{"formula": "Ga4GeS4", "sg": "Pa-3, No. 205", "xc": "DFT (r2SCAN)", "calculated minimum vertical gap between the valence and conduction bands [eV]": 2.39}
{"formula": "C10ZnMn2O10", "sg": "P-1, No. 2", "xc": "r2SCAN+rVV10", "remark": "doubtful: two programs disagree under rVV10", "electron effective mass m* [m_0]": 3.51}